DFT results

Calculations on cubic AlP with DFT-PBE yield a calculated minimum direct energy gap of 3.241 eV. Experimentally, it has a smallest direct gap of 3.62 eV (zincblende, 298 K). With r2SCAN+rVV10, we obtain for RbHTe (Pmc21) a ρ_calc of 4.05 g cm⁻³, an E_hull (compound itself excluded from the hull) of 42 meV per atom and a cohesive energy (E_coh) of 2.54 eV per atom. Calculations on a (131)-oriented orthorhombic NiScSi3 surface (Cmmm, no. 65) (treated as non-magnetic) with DFT (r2SCAN) yield a surface formation energy of 1.43 J m-2. Calculations on a (111)-oriented orthorhombic NiLuSi3 surface (Cmmm, no. 65) (treated as non-magnetic) with DFT (r2SCAN) yield a work function of 4.11 eV.